With PET-OMat-S (machine-learned potential), we obtain for TiZnBi (I4/mmm) (+5.4% shear strain between [110] and [001]) a lowest optical-branch frequency at the BZ center (negative for an imaginary mode) of 54.93 cm⁻¹.

Calculations on Ru<sub>2</sub>Al<sub>3</sub> (I4/mmm) with r2SCAN meta-GGA yield a lowest optical-branch frequency at the BZ center (negative for an imaginary mode) of 148.4 cm⁻¹.

Calculations on C<sub>4</sub>Te<sub>6</sub> (P2<sub>1</sub>/c) (at 2 GPa) with PET-OMAD-S+D3(BJ) (machine-learned potential) yield a lowest optical-branch frequency at the BZ center (negative for an imaginary mode) of 32.28 cm⁻¹.

With DFT (PBEsol), we obtain for lanthanum ditelluride (LaTe<sub>2</sub>) (C2/m) a lowest optical-branch frequency at the BZ center (negative for an imaginary mode) of 39.40 cm⁻¹.

Calculations on Zn<sub>4</sub>ScGaO<sub>7</sub> (P6<sub>3</sub>/mmc) with MACE-MPA-0+D3(BJ) (machine-learned potential) yield a lowest optical-branch frequency at the BZ center (negative for an imaginary mode) of 23.93 cm⁻¹.

With HSE06+D3, we obtain for GaSBr (C2/m) a lowest optical-branch frequency at the BZ center (negative for an imaginary mode) of 40.56 cm⁻¹.

With rVV10, we obtain for Hf2SnS3Se3 (P3m1) (-3% biaxial strain in the (0001) plane) a lowest optical-branch frequency at the BZ center (negative for an imaginary mode) of 18.77 cm⁻¹.

Calculations on SrMg<sub>4</sub>Sc (F-43m) with WC yield a lowest optical-branch frequency at the BZ center (negative for an imaginary mode) of 112.0 cm⁻¹.

With MACE-MPA-0 (machine-learned potential), we obtain for LiScTe<sub>2</sub> (P-3m1) a lowest optical-branch frequency at the BZ center (negative for an imaginary mode) of 89.91 cm⁻¹.

Calculations on CdHg3STe3 (Amm2) (+0.8% biaxial strain in the (001) plane) with DFT (PBEsol) yield a lowest optical-branch frequency at the BZ center (negative for an imaginary mode) of 15.01 cm⁻¹.

With EAM (force field), we obtain for PdAg<sub>5</sub> (Cmmm) (+2.4% biaxial strain in the (100) plane, other dimensions held) a lowest optical-branch frequency at the BZ center (negative for an imaginary mode) of 74.96 cm⁻¹.

Calculations on ordered Sn<sub>0.125</sub>Ge<sub>0.125</sub>Si<sub>0.75</sub> (P-42m) with r2SCAN meta-GGA yield a lowest optical-branch frequency at the BZ center (negative for an imaginary mode) of 92.61 cm⁻¹.